DFT results

Within r²SCAN, elpasolite Cs2NaSmF6 is found to have a cell volume (Z = 4) of 759.2 Å³.

NdHo3S6 [P2_1/m, monoclinic] was studied in r²SCAN, where its cell volume (Z = 2) equals 467.8 Å³.